Calculated properties

When V13Mo2 (space group P-1) is calculated with DFT-r2SCAN, the intraband plasma frequency is 3.71 eV, the rms electron group velocity at EF is 2.62 ×10⁵ m/s, the ρ·λ is 10.5 ×10⁻¹⁶ Ω m², the min. plasma freq. is 3.44 eV, the max. plasma freq. is 3.97 eV and the ρλ product along the best axis is 9.45 ×10⁻¹⁶ Ω m². We ran AFQMC on cohesion (with the RPA's size correction) on KBa₄B₃N₆ (space group Im3̄m, #229) and found that its cohesive energy from auxiliary-field quantum Monte Carlo is 5.09 eV per atom and its relative correlation contribution to the cohesive energy is 38 %. When RbNaAgCl₃ (space group P2₁/m, #11) is calculated with DFT-HSE06, the computed minimum direct band gap is 4.00 eV and the bandgap calculated with spin–orbit coupling (SOC) is 3.97 eV. When Fe₃Ni₄ (space group Immm, #71) is calculated with DFT-PBEsol, the bulk modulus B is 213 GPa. We ran DFT-r2SCAN on Y₄Ni₃Ru (space group P4/mmm, #123) and found that its perceptual lightness L* is 74, its redness (a*) is 2, its b* coordinate in CIELAB colour space is 3 and its C* is 4. We ran r²SCAN+U on Na₂CaVCl₆ (space group R3, #146) and found that its site-averaged V spin moment (incl. induced contributions) is 3 μB. When K₄PuO₅ (space group P1̄, #2) is calculated with DFT-r2SCAN, the computed E_gap is 0.80 eV. When In2GaO4(OH) (space group Pmn21) is calculated with DFT-r2SCAN, the magnetic moment is 0.00 μB per atom. When CaZr₂Zn₆ (space group P6/mmm, #191) is calculated with DFT-r2SCAN (remark: metallic, and in good metals electrons carry most of the heat), the Pugh ratio (K/G) is 1.54, the longitudinal sound velocity is 5.11 km s⁻¹, the sound velocity vT (shear mode) is 3.01 km s⁻¹, the mean acoustic wave velocity is 3.34 km s⁻¹, the Debye temperature (ΘD) is 380 K and the minimum lattice thermal conductivity κ_min is 0.91 W m-1 K-1. We ran DFT-r2SCAN on LaSi3 (space group Pm-3m) and found that its formation energy per atom is -0.07 eV per atom. When Si₃N₄ (101̄0) [P31c] on a Ca₃WO₆ (010) [P2₁/c] substrate is calculated with r²SCAN+rVV10, the ideal work of separation is 3.40 J/m^2, the minimum distance across the interface d_min is 1.63 Å and the interface dipole potential is 3.38 eV. We ran DFT-r2SCAN on Rh₃Sn₂ (space group P3̄m1, #164) and found that its computed E_gap is 0.00 eV. When lithium dihydrogen arsenate (LiH₂AsO₄) (space group Pna2₁, #33) is calculated with DFT-r2SCAN, the magnetic moment is 0.00 μB per atom. When PdPt₂Sn₄ (space group R3̄m, #166) is calculated with DFT-r2SCAN, the total e–ph coupling constant is 0.40, the share of the total EPC constant due to the three lowest-frequency phonon branches is 36 %, the superconducting critical temperature Tc is 0.18 K, the superconducting critical temperature Tc (anisotropic calculation) is 0.20 K, the McMillan superconducting critical temperature is 0.21 K and the critical temperature Tc estimated with the Allen–Dynes equation is 0.22 K. We ran PET-MAD-S 1.6 (machine-learned potential) on SnSiO₄ (space group P4̄2₁m, #113) and found that its volume per atom is 9.8 A^3/atom. We ran r²SCAN+rVV10 on C9H6FeO8 (space group P-1) and found that its computed minimum direct band gap is 2.54 eV. When the LaScPd₂Ga₂(101̄0) surface (space group P3̄m1, #164) (3.8 Å slab) is calculated with mBEEF, the E_vac − EF is 4.20 eV. When Ca2IrO5 (space group Pnma) is calculated with r²SCAN+rVV10, the formation energy per atom is -2.08 eV per atom. We ran r²SCAN+rVV10 on KNa₂TlI₄ (space group P2/m, #10) and found that its barycentre of the filled part of the I 5p band referenced to the valence band edge Ev is -1.38 eV. We ran LAK on AgAl (space group P4/mmm, #123) and found that its electronic DOS in a window of about ±0.2 eV centered on the Fermi energy is 0.332 states/eV per atom, its ⟨vF⟩ is 10.44 10⁵ m/s, its Drude plasma energy ħω_p averaged over directions is 8.229 eV, its ab-plane unscreened plasma frequency is 8.380 eV, its Drude ħω_p (c-axis component) is 7.917 eV and its ρ × λ (directional average) is 8.896 10⁻¹⁶ Ω m². We ran DFT-HSE06 on Rb₂MoF₆ (space group P3̄m1, #164) and found that its computed minimum direct band gap is 2.23 eV. We ran r²SCAN with HSE06 band edges on an Oᵢ center in AgBiCr₂O₈ (space group I4̄, #82) (in equilibrium with the competing phases the host would decompose into) (remark: By its imaginary polar vibration the perfect crystal would distort at 0 K, and these numbers are for the undistorted form) and found that its defect formation enthalpy with the Fermi energy at midgap is 2.33 eV. We ran DFT-r2SCAN on NbCoB (space group P6̄2m, #189) and found that its density of states at the Fermi level is 0.34 per eV per atom. We ran DFT-r2SCAN on Hf₂ZrFeCu₂Al₃ (space group Amm2, #38) and found that its unsigned on-site spin magnetic moment (Fe, w/ SOC) is 1.62 μB.